{"compound": "wurtzite CdS", "space_group": "P63mc", "system": "P on S's site", "method": "the study of a defect (r2SCAN+rVV10, along one configuration coordinate)", "defect's Huang-Rhys factor": 8.9, "room-temperature width of the acceptor's emission band [eV]": 0.27}